HfNb5 [Cmmm, No. 65] by DFT-r2SCAN => resistivity × MFP, worst axis 7.42 ×10⁻¹⁶ Ω m²